In the lab, Cu on CdP2 shows a Schottky barrier for electrons of 1.15 eV (single crystal, 2e+16 carriers per cm³, n-type, metal deposited in vacuum, cleaved surface). According to r2SCAN+rVV10 with HSE06 band edges, Fm-3m Cu(100)/Pna2_1 CdP2(100) (remark: this method failed a lab check: a barrier's change between two metals on one substrate) has an electron barrier of 0.993 eV and a hole barrier of 1.12 eV.
As measured, CdSe (F-43m) has a band gap of 1.7 eV (zincblende, 300 K). At the rev-vdW-DF2 level, cubic CdSe in F-43m, no. 216 shows a calculated least direct gap of 0.38 eV.
According to DFT-r2SCAN, Sc3Se2S in Immm, no. 71 has an electrons per atom (filled shells, Sc 3d) of 2.0, a band centre from the Fermi level (filled shells, Sc 3d) of -3.31 eV, an electrons per atom (filled shells, Se 4p) of 4.8, a band centre from the Fermi level (filled shells, Se 4p) of -5.07 eV, an electrons per atom (filled shells, S 3p) of 4.7 and a band centre from the Fermi level (filled shells, S 3p) of -5.85 eV.
According to DFT-r2SCAN, zircon-type YbAsO4 (at 600 K) has a frequency below which heat is carried (50%) of 64 cm-1 and a frequency below which heat is carried (90%) of 169 cm-1.
According to r2SCAN+D4, As2Te in P-3m1 (remark: only rough, in a semimetal) has a ratio of the second-greatest to the greatest of the three principal plasma energies of 1.
According to r2SCAN+rVV10 shifted to the HSE06 gap, Ba2N2Te in C2/c, no. 15 has a calculated onset above band gap of 0.08 eV, an onset of direct absorption at 10 per μm of 1.59 eV and an efficiency of an ideal solar cell 0.5 μm thick by direct absorption of 30.7 %.
At the r2SCAN+rVV10 with HSE06 band edges level, P63/mmc MoSe2(0001) on Fm-3m Ba2MgWO6(111) shows a valence offset (film less substrate) of -0.0498 eV and a conduction offset (film less substrate) of -2.94 eV.
At the DFT-r2SCAN level, ZrTi2Si in Cmcm, no. 63 shows a magnetic moment of 0.00 μB per atom.
At the DFT-HSE06 level, F-43m InSb(100) with a P-4m2 HgCdTe2(001) [zincblende (100)] overlayer (remark: not checked against measurements) shows a valence offset (film less substrate) of -0.25 eV and a conduction offset (film less substrate) of 0.12 eV.
According to DFT-r2SCAN, CaCu2Sn2 in C2/m, no. 12 has a percent change of axes for 1 percent of volume (a) of 0.36, a percent change of axes for 1 percent of volume (b) of 0.38 and a percent change of axes for 1 percent of volume (c) of 0.24.
According to DFT-r2SCAN, ZnSiF6 in R-3, no. 148 has a density of 3.90 g/cm³, an energy above competing phases of -31 meV/atom and a cohesive energy of 4.54 eV/atom.
According to DFT-HSE06, NbSe2I2 in C2/m, no. 12 has a calculated band gap of 1.79 eV.
At the r2SCAN+U level, Mn3(PO4)2 in P2_1/c, no. 14 shows a hole mass (along b) of 1.2 m_e and a hole mass (normal to the ab plane) of 21 m_e.
According to HSE06+BSE, C3BrN in P21/m has a binding energy of the lowest direct exciton of 2.443 eV.
At the DFT-r2SCAN level, CaY2O4 in Cmcm shows an elastic constant (C11) of 288 GPa, an elastic constant (C12) of 61.6 GPa, an elastic constant (C13) of 52.0 GPa, an elastic constant (C22) of 252 GPa, an elastic constant (C23) of 101 GPa and an elastic constant (C33) of 206 GPa.
At the r2SCAN+rVV10 level, the (10-4) surface of KYGeS4 in P21 (ending in K (out of K2Y2) over S, half a plane of K2Y2, Ge, 3 S, S, 3 S, Ge, KY2 (out of K2Y2) and Ge) shows an empty surface states below conduction bottom of 0.24 eV and a tensile surface stress averaged over directions of -0.1 N/m.
According to DFT-r2SCAN, La2Zr2O5S2 in I4/mmm, no. 139 has an elastic constant (C11) of 228 GPa, an elastic constant (C12) of 74.4 GPa, an elastic constant (C13) of 91.1 GPa, an elastic constant (C33) of 183 GPa, an elastic constant (C44) of 34.8 GPa and an elastic constant (C66) of 85.9 GPa.
At the r2SCAN with HSE06 band edges level, bromine on the nitrogen site in Li6NBr3 in Ibca, no. 73 (site 8a at 0 0 0) (remark: further charges may be stable) shows an emission width at 300 K (hole capture at charge +1) of 0.71 eV.
At the DFT-r2SCAN level, orthorhombic ErP5O14 shows an electron density of states mass of 0.54 m_e, an effective density of conduction states at 300 K of 9.9e+18 per cm³, a distance to the next conduction band of 0.76 eV, a hole mass of 12 m_e, a hole density of states mass of 8.4 m_e and an effective density of valence states at 300 K of 6.1e+20 per cm³.
According to DFT-r2SCAN, Ca2Au17 in R-3m, no. 166 has a states at the Fermi level per eV per atom of its element (Ca 3d) of 0.17 and a states at the Fermi level per eV per atom of its element (Au 5d) of 0.066.
According to r2SCAN+rVV10, a P6_3/mmc BN(0001)/P-3m1 Pd3P2S8(0001) stack has a work of separation of 0.134 J/m², a shortest distance across of 3.15 Å and an interface dipole of -0.0593 eV.
At the WC level, PbFCl-type BaFI (remark: doubtful: it includes the strain energy of another functional's geometry) shows a formation energy of -2.99 eV per atom.
At the DFT-r2SCAN level, NiRuSi2 in P2_1, no. 4 shows an interband ε2 (0.5 eV) of 18, an interband ε2 (0.75 eV) of 20, an interband ε2 (1 eV) of 23, an interband ε2 (1.25 eV) of 19, an interband ε2 (1.5 eV) of 14 and an interband ε2 (2 eV) of 14.
At the DFT-r2SCAN level, β-NaGaO2 (at 300 K) shows a lattice thermal conductivity within one 100 nm grain (a) of 5.2 W/(m K), a lattice thermal conductivity within one 100 nm grain (b) of 6.5 W/(m K) and a lattice thermal conductivity within one 100 nm grain (c) of 6.3 W/(m K).